Simulation summary

At the DFT (r2SCAN) level, ζ′-Au5Sn shows a volume of the conventional unit cell (hexagonal axes, Z = 3) of 331.0 Å³.
At the MACE-MPA-0 (machine-learned potential) level, Ta2Pd18In3Ga (space group I4/mmm) shows a cell volume of 768.7 Å³ and a number of formula units Z of 2.
At the DFT-PBEsol level, cubic ZrRuTe (space group F-43m, #216) shows a unit cell volume (12 atoms) of 244.7 Å³ and a volume per atom of 20.39 Å³.
According to EAM (force field), orthorhombic Fe2PtNi (space group Pmmm, #47) has a unit-cell volume of 47.31 Å³ and a number of atoms in the cell of 4.
According to DFT (r2SCAN), orthorhombic SrYAl2Ga2 (space group Imm2, #44) has a cell volume V (Z = 2) of 253.2 Å³ and a volume per atom of 21.10 Å³.
According to DFT-PBEsol, 1T-SnSe2 (space group P-3m1, #164) has a unit cell volume (3 atoms) of 77.29 Å³.
At the DFT (r2SCAN) level, OsAl (space group Pm-3m) shows a unit cell volume of 26.92 Å³ and a number of formula units Z of 1.
According to r²SCAN+U, tetragonal GaV2O4 (space group I4_1/amd, #141) has a unit cell volume of 294.0 Å³ and a number of atoms in the cell of 28.
According to SevenNet-0 (machine-learned potential), orthorhombic ZnAl2O4 (space group Cmcm, #63) has a volume of the conventional unit cell of 251.9 Å³ and a number of formula units Z of 4.
According to hybrid DFT (HSE06), monoclinic Ba4SiGeO8 (space group Pm, #6) has a unit cell volume of 256.4 Å³, a number of formula units Z of 1 and a volume per atom of 18.32 Å³.
According to MACE-MPA-0 (machine-learned potential), tetragonal Fe4CoPtNi2 (space group P4/mmm, #123) has a unit cell volume of 99.76 Å³, a number of atoms in the cell of 8 and a volume per atom of 12.47 Å³.
At the r²SCAN+rVV10 level, tetragonal Li2Mn3Te4 (space group I-42m, #121) shows a volume of the conventional unit cell (Z = 2) of 513.0 Å³.
According to DFT (r2SCAN), hexagonal Au2Bi3 (space group P6_3/mmc, #194) has a unit cell volume (Z = 2) of 274.7 Å³.
According to DFT (r2SCAN), Sr2Au4In2Al (space group I4/mmm) has a unit cell volume (18 atoms) of 433.4 Å³.
At the hybrid DFT (HSE06) level, rhombohedral Ti2PdN (space group R3m, #160) shows a unit cell volume (hexagonal axes) of 150.3 Å³ and a number of atoms in the cell of 12.
According to PET-OMAD-S (machine-learned potential), rhombohedral InNbO2 (space group R-3m, #166) has a conventional cell volume (hexagonal axes, 12 atoms) of 178.2 Å³.
At the DFT (r2SCAN) level, orthorhombic Sc6Co2Ru (space group Immm, #71) shows a unit cell volume of 675.7 Å³ and a number of formula units Z of 4.
At the vdW-DF2 level, trigonal SrMgAl2Si2 (space group P-3m1, #164) shows a cell volume of 132.1 Å³ and a number of formula units Z of 1.
According to DFT (r2SCAN), orthorhombic W9C (space group Pmmn, #59) has a unit-cell volume (Z = 2) of 298.8 Å³.
According to DFT (r2SCAN), tetragonal Lu2Sc3Ga2N7 (space group I4mm, #107) has a volume of the unit cell of 325.5 Å³ and a number of atoms in the cell of 28.
According to r²SCAN+U, Mg15Ni16PdO32 (space group I4/mmm) has a unit cell volume (Z = 2) of 1188 Å³.
At the DFT (r2SCAN) level, RuIrO3 (space group P21/c) shows a unit cell volume (Z = 16) of 879.2 Å³.
At the DFT (LDA) level, B11 TiAg shows a volume of the unit cell of 64.14 Å³, a number of formula units Z of 2 and a volume per atom of 16.03 Å³.
According to r²SCAN+rVV10, rhombohedral ZrSe2 (space group R-3m, #166) has a unit cell volume (hexagonal axes) of 237.2 Å³ and a number of atoms in the cell of 9.
According to DFT-PBEsol, tetragonal ScPd2Ga7 (space group I4/mmm, #139) has a cell volume (Z = 2) of 338.3 Å³.
At the DFT-PBEsol level, cubic BaCl2 (space group Fm-3m, #225) shows a volume of the unit cell of 376.9 Å³ and a number of atoms in the cell of 12.
At the DFT-PBEsol level, tetragonal OsPt2Ni (space group P4/mmm, #123) shows a volume of the unit cell (Z = 1) of 54.64 Å³.
At the optB86b-vdW level, tetragonal Cu2CdI4 (space group I-42m, #121) shows a cell volume V of 450.9 Å³ and a number of formula units Z of 2.
According to MS-B86bl, tetragonal Ba4SbTe2Br (space group I4/mmm, #139) has a conventional cell volume (Z = 2) of 712.2 Å³.
At the DFT (r2SCAN) level, Co2SiO4 (space group Fddd) shows a unit cell volume of 576.2 Å³ and a number of formula units Z of 8.
At the PET-OMAD-S (machine-learned potential) level, cubic MgSn3 (space group Pm-3m, #221) shows a unit cell volume (4 atoms) of 99.29 Å³ and a volume per atom of 24.82 Å³.
According to DFT (r2SCAN), cubic Ti3Zn2N (space group P4_132, #213) has a unit cell volume (Z = 4) of 318.0 Å³.